Computed values

Task: estimate the perturbation theory (r2SCAN) result for In1 Se3 Te1 Tl3 in Cm, #8 (temperature: 600, bands: hse06, carriers: electrons, doping: 19).
Answer: ion-clamped dielectric constant passed to AMSET 10.4